Simulation summary

Ce2(CN2)3 (cerium carbodiimide) (C2/m); r2SCAN+rVV10; theoretical density: 4.21 g/cc; decomposition energy (negative if stable): -81 meV atom⁻¹; atomization energy per atom: 6.41 eV/atom
wurtzite BAs (P63mc); PBEsol; theoretical density: 5.219 g/cc; mean nearest-neighbor separation: 2.064 Å; cell parameter a: 3.363 Å; c-axis length: 5.568 Å; mean As-site bond distance (CN = 4): 2.069 Å [expt.: BAs (F-43m): density 5.22 g/cm³]
AgYS2 (R-3m); PBEsol; theoretical density: 5.32 g/cc
MgIr2B2 (I4/mmm); r2SCAN; theoretical density: 12.30 g/cc; atomization energy per atom: 6.04 eV/atom; Fermi-level density of states: 0.035 per eV per atom
AgCuS (silver copper sulfide) (Cmcm); r2SCAN; theoretical density: 6.14 g/cc; decomposition energy (negative if stable): 17 meV atom⁻¹; atomization energy per atom: 3.42 eV/atom [expt.: density 6.26 g/cm³ (stromeyerite, calculated from X-ray cell)]
Ca(N3)2 (calcium azide) (Fddd); r2SCAN+rVV10; theoretical density: 2.28 g/cc; decomposition energy (negative if stable): 74 meV atom⁻¹; atomization energy per atom: 4.69 eV/atom [expt.: density 2.2 g/cm³]
Bi3HgZr5 (P6_3/mcm); r2SCAN; theoretical density: 10.32 g/cc; decomposition energy (negative if stable): -55 meV atom⁻¹; atomization energy per atom: 4.45 eV/atom; Fermi-level density of states: 0.43 per eV per atom
NaLuS2 (sodium lutetium sulfide) (R-3m); rev-vdW-DF2; theoretical density: 5.07 g/cc; decomposition energy (negative if stable): -167 meV atom⁻¹